DFT results

tetragonal Sr$_2$PbO$_4$ (strontium orthoplumbate) [I4/mmm] | PBEsol | unit cell volume 226.1 Å³ | number of formula units Z 2
hexagonal Ca$_3$Ag$_3$AsP$_2$ [P$\bar{6}$] | PBEsol | cell volume (9 atoms) 176.7 Å³ | volume per atom 19.64 Å³
monoclinic MgBe$_2$F$_6$ [C2] | HSE06 | unit cell volume 250.9 Å³ | number of formula units Z 2 | volume per atom 13.94 Å³
hexagonal Ba$_2$NiSn$_3$ [P$\bar{6}$2m] | r²SCAN | cell volume V 608.8 Å³ | number of atoms in the cell 18
TiNb2V [F-43m] | PBEsol | unit cell volume (16 atoms) 257.8 Å³
LaYRuPd [F-43m] | PBEsol | unit-cell volume (16 atoms) 338.4 Å³
tetragonal Cs$_4$NiAu$_2$O$_2$ [I4/mmm] | PBE | unit cell volume 668.5 Å³ | number of formula units Z 2 | volume per atom 37.14 Å³
VNbO4 [Cmmm] | PBEsol | unit cell volume 129.2 Å³ | number of atoms in the cell 12 | volume per atom 10.77 Å³